Simulation summary

zinc-blende BAs by HSE06, with r2SCAN's spin-orbit correction => calculated absorber band gap in the cell 1.76 eV [experiment: band gap = 1.82 eV (zincblende)]
LiGaAl2As2Se2 in P-4m2, light: 520, lifetime: 1, gap: HSE06, bands: semilocal by HSE06, with r2SCAN's spin-orbit correction => calculated absorber band gap in the cell 2.29 eV